Calculated properties

Q: What does LAK give for orthorhombic CoNiAl2 (space group Pmma)?
A: The calculated band gap is 0.00 eV.

Q: What does r2SCAN meta-GGA give for trigonal MgSbAsO6 (space group P-31c)?
A: The Vzz at the O nucleus is -11.9 ×10²¹ V/m², the EFG asymmetry (O) is 0.61, the magnitude of CQ(O) is 7.38 MHz and the highest O NQR frequency is 2.08 MHz.

Task: estimate the r2SCAN meta-GGA result for tetragonal Ca6PdAg (space group I4/mmm).
Answer: lightness (L*) 88, CIE 1976 a* coordinate -2, CIELAB b* (+ yellow, − blue) 17 and CIELAB chroma 17

Task: estimate the r2SCAN+D4 result for tetragonal Ga8NP7 (space group P-4m2) (keeping the Al8NP7 lattice).
Answer: calculated band gap 0.98 eV

Task: estimate the r2SCAN shifted to the HSE06 gap result for hexagonal NaBC (space group P-6m2).
Answer: refractive index for 589 nm light polarised normal to the c axis 3.97 and refractive index at 589 nm for light polarized along c 2.10

Task: estimate the r2SCAN meta-GGA result for Y4ScIn3 (space group R-3m).
Answer: density of states at the Fermi energy 0.73 per eV per atom

Task: estimate the r2SCAN meta-GGA result for La4RhSi (space group C2/c).
Answer: reflectivity at 450 nm 52 %, reflectivity at 550 nm 56 %, reflectivity at 633 nm 56 % and reflectivity at 650 nm 56 %

Task: estimate the r2SCAN meta-GGA result for orthorhombic ZrIrSi (space group Pnma).
Answer: C44 135 GPa, C55 132 GPa and C66 128 GPa

Task: estimate the r2SCAN meta-GGA result for tetragonal Y2Pd9Pt (space group P4/mmm).
Answer: reflectivity at 450 nm 50 %, reflectivity at 550 nm 44 %, reflectivity at 633 nm 48 % and reflectivity at 650 nm 50 %

Task: estimate the r2SCAN+SOC result for Cu2SnTe3 (space group Cm).
Answer: DOS near EF (about ±0.4 eV) 0.174 states/eV per atom

Task: estimate the r2SCAN meta-GGA result for trigonal Ba9Sn3N2 (space group P-3m1).
Answer: Vzz at the N nucleus 0.06 ×10²¹ V/m², EFG asymmetry (N) 0.00, magnitude of CQ(N) 0.032 MHz and highest N NQR frequency 0.024 MHz

Q: What does r2SCAN meta-GGA give for rhombohedral In2Zr3OF12 (space group R-3m)?
A: The static dielectric constant is 24.7.

Task: estimate the WC result for rhombohedral TaTi5C3 (space group R3) (remark: doubtful: it includes the strain energy of another functional's geometry).
Answer: formation enthalpy -0.67 eV/atom

Task: estimate the HSE06 hybrid DFT result for the lithium–lithium complex (Li(Be)–Li(Be)) in wurtzite BeO (space group P6_3mc).
Answer: Eb (> 0 is attractive) for EF at midgap -0.82 eV and Eb (> 0 is attractive) for EF at the CBM -0.82 eV

Task: estimate the PBE0 result for the indium–nitrogen complex (In(Sn)–N(O)) in tetragonal rutile SnO2 (remark: In_Sn–N_O(+4) may not be converged; N_O(+4) may not be converged; the host may rearrange around N_O(+4)).
Answer: Eb (> 0 is attractive) for (In(Sn)-N(O))^4+ from In(Sn)^0 + N(O)^4+ 3.32 eV

Q: What does r2SCAN meta-GGA give for tetragonal CsMgAgTe2 (space group I-4m2)?
A: The effective mass of electrons is 0.20 mₑ.